DFT results

Formula  Space group  System  Functional  Remark  Result
cubic RuFeTiSi  F-43m, cubic  P replacing Si (PSi)  hybrid DFT (HSE06)  -  donor level (+1/0) above Ev 0.89 eV; donor level (+1/0) below Ec 0.48 eV
Tm3B5O12  Pmna  Cl on O's site, site 4h at 0 0.24 0.93  r2SCAN with HSE06 band edges  4f levels left out  transition level (+1/-1) above Ev 5.90 eV; transition level (+1/-1) below Ec 1.27 eV
MgF2  Pbcn  Zn on Mg's site  r2SCAN with HSE06 band edges  further charges may be stable  donor level (+1/0) above Ev 2.31 eV; donor level (+1/0) below Ec 7.35 eV; transition level (0/-2) above Ev 9.42 eV
hexagonal MgCN2  P63/mmc, hexagonal  S replacing N (SN)  hybrid DFT (HSE06)  -  triple acceptor level (-2/-3) above Ev 4.79 eV; triple acceptor level (-2/-3) below Ec 0.18 eV
monoclinic Cu4KAsS4  P21, monoclinic  Cu antisite on the As site (CuAs)  r2SCAN with HSE06 band edges  -  transition level (-2/-4) above Ev 2.11 eV; transition level (-2/-4) below Ec 0.14 eV
Ca3Al2P4  C2/c  Al vacancy  hybrid DFT (HSE06)  -  transition level (+3/+1) above Ev 0.16 eV; transition level (+3/+1) below Ec 1.77 eV; transition level (+1/-1) above Ev 0.63 eV; transition level (+1/-1) below Ec 1.30 eV; transition level (-1/-3) above Ev 1.03 eV; transition level (-1/-3) below Ec 0.90 eV
monoclinic IrP2  P21/c, monoclinic  Si replacing P (SiP), reduced coordinates (0.34, 0.62, 0.13), position 4e  r2SCAN with HSE06 band edges  -  acceptor level (0/-1) above Ev 0.02 eV; acceptor level (0/-1) below Ec 1.15 eV
baddeleyite (ZrO2)  -  C replacing O paired with F replacing O (CO–FO)  hybrid DFT (HSE06)  C_O–F_O(+7) may not be converged  transition level (+7/+5) above Ev 2.22 eV; transition level (+7/+5) below Ec 2.99 eV
BaRh2Si9  C2/c  interstitial H  r2SCAN with HSE06 band edges  -  donor level (+1/0) above Ev 0.33 eV; donor level (+1/0) below Ec 0.01 eV
tetragonal NbGaSr2O6  I4/m, tetragonal  vacant Nb site (VNb)  DD-RSH-CAM  -  triple donor level (+3/+2) above Ev 1.56 eV; triple donor level (+3/+2) below Ec 4.56 eV; transition level (-1/-5) above Ev 2.72 eV; transition level (-1/-5) below Ec 3.40 eV
wurtz-stannite CdCu2SiS4  -  P replacing Si (PSi)  hybrid DFT (HSE06)  -  transition level (+1/-1) above Ev 1.71 eV; transition level (+1/-1) below Ec 0.62 eV
SnS2  R-3m  Ga on Sn's site, site 6c at 0 0 0.44  r2SCAN+rVV10 with HSE06 band edges  -  acceptor level (0/-1) above Ev 0.69 eV; acceptor level (0/-1) below Ec 1.57 eV
InAl2Sb3  Cc  O on Sb's site, site 4a at 0.13 0.09 0.39  r2SCAN+rVV10 with HSE06 band edges  further charges may be stable  transition level (+1/-1) above Ev 0.38 eV; transition level (+1/-1) below Ec 1.23 eV; transition level (-1/-3) above Ev 1.50 eV; transition level (-1/-3) below Ec 0.12 eV
SrCuSb  P63/mmc  Cu vacancy  r2SCAN+rVV10 with HSE06 band edges  Its formation energy is below zero at every Fermi level, so either the crystal takes up this defect in bulk, or a competing phase that would limit it isn't listed  acceptor level (0/-1) above Ev 0.01 eV; acceptor level (0/-1) below Ec 0.40 eV
tetragonal Zn5SeS4  I-4m2, tetragonal  Li replacing Zn (LiZn), reduced coordinates (0, 0, 0.4), position 4e  DD-RSH-CAM  further charges may be stable  transition level (+1/-1) above Ev 0.46 eV; transition level (+1/-1) below Ec 3.25 eV
monoclinic Sc3YO6  P21/m, monoclinic  vacant Y site (VY)  r2SCAN with HSE06 band edges  further charges may be stable  transition level (+1/-1) above Ev 0.63 eV; transition level (+1/-1) below Ec 3.64 eV; double acceptor level (-1/-2) above Ev 0.66 eV; double acceptor level (-1/-2) below Ec 3.61 eV; triple acceptor level (-2/-3) above Ev 1.31 eV; triple acceptor level (-2/-3) below Ec 2.95 eV
anatase (TiO2)  -  Mg replacing Ti (MgTi)  hybrid DFT (HSE06)  the host may rearrange around Mg_Ti(+1)  donor level (+1/0) above Ev 0.79 eV; donor level (+1/0) below Ec 2.86 eV
InAlN2  I-42d  Tb on In's site  r2SCAN with HSE06 band edges  4f levels left out  donor level (+1/0) above Ev 0.14 eV; donor level (+1/0) below Ec 2.39 eV
cubic TaAg3S4  P-43m, cubic  Ag antisite on the Ta site (AgTa)  r2SCAN+rVV10 with HSE06 band edges  further charges may be stable  donor level (+1/0) above Ev 0.20 eV; donor level (+1/0) below Ec 2.58 eV; acceptor level (0/-1) above Ev 0.82 eV; acceptor level (0/-1) below Ec 1.95 eV; double acceptor level (-1/-2) above Ev 1.95 eV; double acceptor level (-1/-2) below Ec 0.82 eV
rhombohedral CdHgSeS  R3m, rhombohedral  La replacing Hg (LaHg)  hybrid DFT (HSE06)  -  donor level (+1/0) above Ev 0.69 eV; donor level (+1/0) below Ec 0.00 eV
monoclinic HfAs2O7  P21/c, monoclinic  Si replacing As (SiAs), reduced coordinates (0.28, 0.69, 0.57), position 4e  hybrid DFT (HSE06)  further charges may be stable  acceptor level (0/-1) above Ev 1.33 eV; acceptor level (0/-1) below Ec 4.92 eV
HfTiO4  P-1  F on O's site, site 2i at 0.22 0.08 0.88  hybrid DFT (HSE06)  -  donor level (+1/0) above Ev 3.69 eV; donor level (+1/0) below Ec 1.27 eV
tetragonal BeAg2SiS4  I-4, tetragonal  vacant Si site (VSi)  r2SCAN with HSE06 band edges  further charges may be stable  triple acceptor level (-2/-3) above Ev 1.95 eV; triple acceptor level (-2/-3) below Ec 1.43 eV; transition level (-3/-4) above Ev 2.71 eV; transition level (-3/-4) below Ec 0.67 eV
tetragonal BiCa2SrN  P4/mmm, tetragonal  vacant Sr site (VSr)  hybrid DFT (HSE06)  further charges may be stable  acceptor level (0/-1) above Ev 0.00 eV; acceptor level (0/-1) below Ec 0.83 eV; double acceptor level (-1/-2) above Ev 0.02 eV; double acceptor level (-1/-2) below Ec 0.81 eV
monoclinic RbBSe3  P21/c, monoclinic  O replacing Se (OSe), reduced coordinates (0.04, 0.69, 0.86), position 4e  r2SCAN+rVV10 with HSE06 band edges  further charges may be stable  donor level (+1/0) above Ev 0.12 eV; donor level (+1/0) below Ec 2.38 eV
orthorhombic Sn3CdCs2Se8  P212121, orthorhombic  Cd antisite on the Sn site (CdSn), at (0.23, 0.43, 0.98), Wyckoff 4a  hybrid DFT (HSE06)  further charges may be stable  transition level (+2/0) above Ev 0.62 eV; transition level (+2/0) below Ec 1.40 eV; transition level (0/-2) above Ev 1.36 eV; transition level (0/-2) below Ec 0.66 eV
amorphous In2O3  -  interstitial O, mean over sites  DFT (r2SCAN)  the same calculation in HSE06 failed its lab check; a learned potential made the glass  donor level (+1/0) above Ev 0.12 eV; acceptor level (0/-1) above Ev 1.55 eV; double acceptor level (-1/-2) above Ev 0.80 eV; transition level (0/-2) above Ev 1.17 eV
tetragonal Zr3GeO8  I-42m, tetragonal  Nb replacing Zr (NbZr), at (0, 0, 0), Wyckoff 2a  hybrid DFT (HSE06)  -  donor level (+1/0) above Ev 3.17 eV; donor level (+1/0) below Ec 2.55 eV; acceptor level (0/-1) above Ev 4.80 eV; acceptor level (0/-1) below Ec 0.92 eV
Sc2O2S  P63/mmc  N on O's site  r2SCAN with HSE06 band edges  further charges may be stable  acceptor level (0/-1) above Ev 0.35 eV; acceptor level (0/-1) below Ec 2.84 eV
beta-Mg2P2O7  C2/m  Li on Mg's site  hybrid DFT (HSE06)  further charges may be stable  acceptor level (0/-1) above Ev 0.79 eV; acceptor level (0/-1) below Ec 6.71 eV
monoclinic Y2Ba2O5  C2/m, monoclinic  Ba antisite on the Y site (BaY)  hybrid DFT (HSE06)  further charges may be stable  acceptor level (0/-1) above Ev 1.04 eV; acceptor level (0/-1) below Ec 3.31 eV
tetragonal double perovskite GaSr2SbO6  -  Fe replacing Ga (FeGa)  hybrid DFT (HSE06)  -  double donor level (+2/+1) above Ev 0.07 eV; double donor level (+2/+1) below Ec 3.17 eV; donor level (+1/0) above Ev 0.27 eV; donor level (+1/0) below Ec 2.97 eV